Calculated properties

When ZnZrO3 (R-3c) is calculated with r2SCAN meta-GGA, the mean Bader basin volume (Zn) is 10.6 Å³, the mean Bader basin volume (Zr) is 10.0 Å³ and the mean Bader basin volume (O) is 13.2 Å³. When MnScPaO6 (P312) is calculated with r²SCAN+U, the mean Bader basin volume (Mn) is 6.7 Å³, the mean Bader basin volume (Sc) is 8.1 Å³, the mean Bader basin volume (Pa) is 15.8 Å³ and the mean Bader basin volume (O) is 12.9 Å³. We ran r2SCAN meta-GGA on MnPt2 (Cmcm) and found that its mean Bader basin volume (Mn) is 10.0 Å³ and its mean Bader basin volume (Pt) is 17.4 Å³. When Sc4Ni2Pt (R-3m) is calculated with r2SCAN meta-GGA, the mean Bader basin volume (Sc) is 12.1 Å³, the mean Bader basin volume (Ni) is 25.5 Å³ and the mean Bader basin volume (Pt) is 26.4 Å³. When C8H8Cl3N3O4S2 (P-1) is calculated with r²SCAN+rVV10, the mean Bader basin volume (C) is 9.2 Å³, the mean Bader basin volume (H) is 4.3 Å³, the mean Bader basin volume (O) is 17.9 Å³, the mean Bader basin volume (N) is 14.4 Å³, the mean Bader basin volume (S) is 5.5 Å³ and the mean Bader basin volume (Cl) is 29.3 Å³. When BaSnSiSe4 (P2_1/m) is calculated with r²SCAN+rVV10, the mean Bader basin volume (Ba) is 27.9 Å³, the mean Bader basin volume (Sn) is 24.6 Å³, the mean Bader basin volume (Si) is 7.7 Å³ and the mean Bader basin volume (Se) is 35.0 Å³. We ran r²SCAN+rVV10 on C10H10N4S (P-1) and found that its mean Bader basin volume (C) is 9.8 Å³, its mean Bader basin volume (H) is 6.0 Å³, its mean Bader basin volume (N) is 13.1 Å³ and its mean Bader basin volume (S) is 30.7 Å³. We ran r2SCAN meta-GGA on ZnAs4 (P21/c) and found that its mean Bader basin volume (Zn) is 14.5 Å³ and its mean Bader basin volume (As) is 23.9 Å³. When C15H12FN3O (P21) is calculated with r²SCAN+rVV10, the mean Bader basin volume (C) is 9.9 Å³, the mean Bader basin volume (H) is 6.0 Å³, the mean Bader basin volume (O) is 19.8 Å³, the mean Bader basin volume (N) is 13.0 Å³ and the mean Bader basin volume (F) is 15.3 Å³. When Ca4RuGa (C2/c) is calculated with r2SCAN meta-GGA, the mean Bader basin volume (Ca) is 17.3 Å³, the mean Bader basin volume (Ru) is 36.5 Å³ and the mean Bader basin volume (Ga) is 57.5 Å³. We ran r²SCAN+U on Lu3U2O10 (C2/m) and found that its mean Bader basin volume (Lu) is 11.3 Å³, its mean Bader basin volume (U) is 14.0 Å³ and its mean Bader basin volume (O) is 12.1 Å³. When VWSb (I4/mmm) is calculated with r²SCAN+rVV10, the mean Bader basin volume (V) is 10.8 Å³, the mean Bader basin volume (W) is 17.5 Å³ and the mean Bader basin volume (Sb) is 29.1 Å³. We ran r2SCAN meta-GGA on Ba2HgZnO2Se2 (P3m1) and found that its mean Bader basin volume (Ba) is 26.7 Å³, its mean Bader basin volume (Hg) is 25.7 Å³, its mean Bader basin volume (Zn) is 15.0 Å³, its mean Bader basin volume (O) is 17.6 Å³ and its mean Bader basin volume (Se) is 33.0 Å³. When Pd2InO4 (I41/a) is calculated with r2SCAN meta-GGA, the mean Bader basin volume (Pd) is 13.1 Å³, the mean Bader basin volume (In) is 11.4 Å³ and the mean Bader basin volume (O) is 10.4 Å³. We ran r2SCAN meta-GGA on SrF4 (C2/m) and found that its mean Bader basin volume (Sr) is 16.7 Å³ and its mean Bader basin volume (F) is 13.0 Å³. We ran r²SCAN+rVV10 on Tl3Y2PuTe6 (C2/m) and found that its mean Bader basin volume (Tl) is 32.1 Å³, its mean Bader basin volume (Y) is 16.7 Å³, its mean Bader basin volume (Pu) is 23.4 Å³ and its mean Bader basin volume (Te) is 43.7 Å³. When RbTlGa2Cl8 (R-3) is calculated with r²SCAN+rVV10, the mean Bader basin volume (Rb) is 30.4 Å³, the mean Bader basin volume (Tl) is 32.3 Å³, the mean Bader basin volume (Ga) is 10.8 Å³ and the mean Bader basin volume (Cl) is 33.0 Å³. When RbTlAg2Cl6 (R3) is calculated with r²SCAN+rVV10, the mean Bader basin volume (Rb) is 27.7 Å³, the mean Bader basin volume (Tl) is 18.4 Å³, the mean Bader basin volume (Ag) is 19.8 Å³ and the mean Bader basin volume (Cl) is 29.7 Å³. When HfSi2O6 (C2/c) is calculated with r2SCAN meta-GGA, the mean Bader basin volume (Hf) is 10.2 Å³, the mean Bader basin volume (Si) is 2.7 Å³ and the mean Bader basin volume (O) is 16.1 Å³. We ran r2SCAN meta-GGA on SrMg5In6 (Cmmm) and found that its mean Bader basin volume (Sr) is 19.7 Å³, its mean Bader basin volume (Mg) is 9.5 Å³ and its mean Bader basin volume (In) is 37.6 Å³. When Y4RhS3 (Cmmm) is calculated with r2SCAN meta-GGA, the mean Bader basin volume (Y) is 15.3 Å³, the mean Bader basin volume (Rh) is 31.4 Å³ and the mean Bader basin volume (S) is 27.8 Å³. When HfNi9Si2 (P4/mmm) is calculated with r2SCAN meta-GGA, the mean Bader basin volume (Hf) is 11.6 Å³, the mean Bader basin volume (Ni) is 11.1 Å³ and the mean Bader basin volume (Si) is 11.0 Å³. When CsLiThTe3 (Cmcm) is calculated with r²SCAN+rVV10, the mean Bader basin volume (Cs) is 39.7 Å³, the mean Bader basin volume (Li) is 3.9 Å³, the mean Bader basin volume (Th) is 24.1 Å³ and the mean Bader basin volume (Te) is 51.9 Å³. When TaZn16 (Cmcm) is calculated with r2SCAN meta-GGA, the mean Bader basin volume (Ta) is 16.2 Å³ and the mean Bader basin volume (Zn) is 14.3 Å³.